{"compound": "Hf2TiNi4As4", "space_group": "Pm", "method": "r2SCAN", "E_hull [meV per atom]": 13, "cohesive energy [eV per atom]": 5.09, "N(EF) [per eV per atom]": 0.21, "unenhanced Sommerfeld coefficient γ [mJ/(mol K²)]": 5.5, "crystal density [g/cc]": 9.21, "DFT+SOC formation energy [eV per atom]": -0.774}
{"compound": "Rh₆SnW", "space_group": "P4/mmm, no. 123", "method": "r2SCAN", "E_hull [meV per atom]": 0.0, "cohesive energy [eV per atom]": 5.81, "N(EF) [per eV per atom]": 0.56, "unenhanced Sommerfeld coefficient γ [mJ/(mol K²)]": 10.48, "crystal density [g/cc]": 13.09, "DFT+SOC formation energy [eV per atom]": -0.318}
{"compound": "Au5ZnGa", "space_group": "Cmcm", "method": "r2SCAN", "E_hull [meV per atom]": 23, "cohesive energy [eV per atom]": 3.19, "N(EF) [per eV per atom]": 0.27, "unenhanced Sommerfeld coefficient γ [mJ/(mol K²)]": 4.48, "crystal density [g/cc]": 15.34, "DFT+SOC formation energy [eV per atom]": -0.134}
{"compound": "MoNb₂Si₆", "space_group": "C222, no. 21", "method": "PBEsol", "lowest Γ-point phonon frequency excluding acoustic modes (imaginary reported as negative) [cm^-1]": 155.8, "average linear thermal expansion coefficient at room temperature [×10⁻⁶ K⁻¹]": 6.946, "mean Gruneisen parameter ⟨γ⟩ (300 K)": 1.596, "Cp(300 K) [J/(mol K)]": 196.38, "S(298.15 K) [J/(mol K)]": 188.46}